Simulation summary

monoclinic Au6AgIn3 (space group P21/m, #11) by DFT-PBEsol -> unit cell volume 391.0 Å³, number of atoms in the cell 20
rhombohedral UCdO4 (space group R-3m, #166) by mBEEF -> unit cell volume (hexagonal axes, 18 atoms) 227.8 Å³
orthorhombic Sn2AsBr (space group Amm2, #38) by DFT (LDA) -> unit cell volume 208.1 Å³, number of atoms in the cell 8
Ag3VO4 (space group I-42m) by DFT-HSE06 -> unit cell volume 248.9 Å³, number of formula units Z 2